First-principles data

crystal  symmetry  method  result
KNaFe2Cl8  C2/m, No. 12  r2SCAN+U+rVV10  unit cell volume 681.1 Å³; number of atoms in the cell 24
Mg2AuAlTe4  I-42m  r2SCAN  unit cell volume (Z = 2) 509.3 Å³; volume per atom 31.83 Å³
CsKPb2Br6  Amm2, No. 38  PBEsol  unit cell volume (20 atoms) 710.0 Å³; volume per atom 35.50 Å³
Ta2NbAlB8  P6/mmm, No. 191  r2SCAN  unit cell volume (Z = 1) 108.4 Å³
PbBi2S4  Pnma  r2SCAN  unit cell volume 731.6 Å³; number of formula units Z 4
cubic ZrN  -  PBEsol  unit cell volume (Z = 4) 94.30 Å³; volume per atom 11.79 Å³
TiMoCo  Ima2  r2SCAN  unit cell volume 167.7 Å³; number of formula units Z 4
BeTl2SnTe4  Fmm2, No. 42  r2SCAN  unit cell volume (Z = 12) 3043 Å³
MgCuAgGeO4  I-4, No. 82  vdW-DF-C09  unit cell volume 203.2 Å³; number of formula units Z 2; volume per atom 12.70 Å³
BaRuIn3  Pm-3m, No. 221  AM05  unit cell volume 136.2 Å³; number of atoms in the cell 5; volume per atom 27.25 Å³
HIO3  P212121  r2SCAN+D4  unit cell volume 244.0 Å³; number of formula units Z 4
B3 BeS  -  r2SCAN+D3  unit cell volume 113.6 Å³; number of atoms in the cell 8